First-principles data

Cu2 Ge1 S2 Se2 Zn1 in Pmn2_1, H_i center
functional: DFT-HSE06
transition level above valence band (+1/-1): 0.92 eV
transition level below conduction band (+1/-1): 0.53 eV

skutterudite rhodium triantimonide
functional: DFT-r2SCAN
states at Fermi level with spin-orbit coupling: 0.00 per eV per atom